Simulation summary

Calculations on sodium tetrathiotantalate [P-42_1c] with GGA-PBE yield a magnetization M of 0.00 Bohr magnetons per atom.

Calculations on Cu5Al [Pmmn] with r²SCAN yield a magnetization M of 0.00 Bohr magnetons per atom.